Computed values

With G₀W₀@r2SCAN, we obtain for Ni5Ge in Cmmm (start: r²SCAN) an excited-electron lifetime at 2 eV from one-shot GW of 4.6 fs, a λ_IMFP of electrons at an energy of 2 eV (G0W0) of 4.3 nm, a G0W0 hole lifetime at 2 eV of 2.0 fs, a G0W0 hole inelastic mean free path at 2 eV of 0.3 nm and a λ_IMFP of electrons at an energy of 5 eV (G0W0) of 1.6 nm.

Calculations on YTe2 in P4/nmm (start: r²SCAN) with G₀W₀@r2SCAN yield an excited-electron lifetime at 2 eV from one-shot GW of 30.1 fs, a λ_IMFP of electrons at an energy of 2 eV (G0W0) of 10.5 nm, a G0W0 hole lifetime at 2 eV of 21.3 fs, a G0W0 hole inelastic mean free path at 2 eV of 9.8 nm and a λ_IMFP of electrons at an energy of 5 eV (G0W0) of 1.8 nm.

With G₀W₀@r2SCAN, we obtain for Cr3B4 in Immm (start: r²SCAN) an excited-electron lifetime at 2 eV from one-shot GW of 2.9 fs, a λ_IMFP of electrons at an energy of 2 eV (G0W0) of 1.0 nm, a G0W0 hole lifetime at 2 eV of 4.3 fs, a G0W0 hole inelastic mean free path at 2 eV of 1.6 nm and a λ_IMFP of electrons at an energy of 5 eV (G0W0) of 0.5 nm.

With G₀W₀@r2SCAN, we obtain for Sc3S4 in C2/m (start: r²SCAN) an excited-electron lifetime at 2 eV from one-shot GW of 1.9 fs, a λ_IMFP of electrons at an energy of 2 eV (G0W0) of 0.3 nm and a λ_IMFP of electrons at an energy of 5 eV (G0W0) of 0.7 nm.

With G₀W₀@r2SCAN, we obtain for Ag2HgZn2 in R-3m an excited-electron lifetime at 2 eV from one-shot GW of 16.7 fs, a λ_IMFP of electrons at an energy of 2 eV (G0W0) of 18.2 nm, a λ_IMFP of electrons at an energy of 5 eV (G0W0) of 4.8 nm, a G0W0 hole lifetime at 2 eV of 13.1 fs and a G0W0 hole inelastic mean free path at 2 eV of 15.7 nm.

With G₀W₀@r2SCAN, we obtain for ScPo in P6_3/mmc an excited-electron lifetime at 2 eV from one-shot GW of 1.2 fs, a λ_IMFP of electrons at an energy of 2 eV (G0W0) of 0.4 nm, a λ_IMFP of electrons at an energy of 5 eV (G0W0) of 0.6 nm, a G0W0 hole lifetime at 2 eV of 13.3 fs and a G0W0 hole inelastic mean free path at 2 eV of 6.7 nm.

With G₀W₀@r2SCAN, we obtain for gamma-Cu3Sn an excited-electron lifetime at 2 eV from one-shot GW of 23.5 fs, a λ_IMFP of electrons at an energy of 2 eV (G0W0) of 26.2 nm, a λ_IMFP of electrons at an energy of 5 eV (G0W0) of 5.3 nm, a G0W0 hole lifetime at 2 eV of 21.5 fs and a G0W0 hole inelastic mean free path at 2 eV of 12.2 nm.

With G₀W₀@r2SCAN, we obtain for Pb4Sb3 in R-3m an excited-electron lifetime at 2 eV from one-shot GW of 11.2 fs, a λ_IMFP of electrons at an energy of 2 eV (G0W0) of 13.6 nm, a λ_IMFP of electrons at an energy of 5 eV (G0W0) of 2.4 nm, a G0W0 hole lifetime at 2 eV of 4.7 fs and a G0W0 hole inelastic mean free path at 2 eV of 3.2 nm.

Calculations on Sn3Te4 in R-3m (start: r²SCAN) with G₀W₀@r2SCAN yield an excited-electron lifetime at 2 eV from one-shot GW of 14.7 fs, a λ_IMFP of electrons at an energy of 2 eV (G0W0) of 5.5 nm, a G0W0 hole lifetime at 2 eV of 4.5 fs, a G0W0 hole inelastic mean free path at 2 eV of 2.7 nm and a λ_IMFP of electrons at an energy of 5 eV (G0W0) of 1.4 nm.

Calculations on BiPdSe in P2_13 (start: r²SCAN) with G₀W₀@r2SCAN yield an excited-electron lifetime at 2 eV from one-shot GW of 8.2 fs and a λ_IMFP of electrons at an energy of 2 eV (G0W0) of 2.5 nm.

With G₀W₀@r2SCAN, we obtain for IrAl4 in C2/m (start: r²SCAN) an excited-electron lifetime at 2 eV from one-shot GW of 15.0 fs, a λ_IMFP of electrons at an energy of 2 eV (G0W0) of 7.8 nm, a G0W0 hole lifetime at 2 eV of 7.2 fs, a G0W0 hole inelastic mean free path at 2 eV of 2.8 nm and a λ_IMFP of electrons at an energy of 5 eV (G0W0) of 2.0 nm.